At the DFT (r2SCAN) level, Sc3Mo2Ge3 (P63/mcm, #193) shows a formation energy of -0.7 eV/atom.
At the r²SCAN+rVV10 level, MoGa3Al (R-3m, #166) shows a bulk modulus of 100 GPa.
According to r²SCAN+U+rVV10, AuCrF7 (P-1) has a volume of 13 Å³/atom.
According to DFT (PBEsol), a neutral phosphorus-on-arsenic antisite defect (P_As) in Ga4PAs2Sb (P-42m, #111) (relative to the pure elements, supercell of 32 atoms) has a formation energy of -0.1 eV.
At the DFT (r2SCAN) level, Sr2Zn2Al (Immm) shows an interband ε2 (0.5 eV) of 19, an interband ε2 (0.75 eV) of 28, an interband ε2 (1 eV) of 38, an interband ε2 (1.25 eV) of 25, an interband ε2 (1.5 eV) of 24 and an interband ε2 (2 eV) of 15.
According to r²SCAN+U, (NH4)2NaVF6 (C2/m, #12) has an energy above hull of 0.0 meV/atom and a density of 2.50 g/cm³.
At the r²SCAN+rVV10 with HSE06 band edges level, substitutional gallium on the germanium site (Ga_Ge) in Cs2GeCl6 (Fm-3m, #225) shows a zero phonon line (electron capture at charge 0) of 2.23 eV, a relaxation energy (electron capture at charge 0) of 1.73 eV, a mean phonon energy (electron capture at charge 0) of 27 meV, a lower bound on the Huang Rhys factor (electron capture at charge 0) of 63.7 and a classical barrier to nonradiative capture (electron capture at charge 0) of 0.04 eV.
At the optPBE-vdW level, a neutral Y interstitial in RbLi2YCl6 (R-3) (40-atom cell) shows a net spin moment of the cell of 1 μB and a largest spin moment on one atom of 0.284 μB.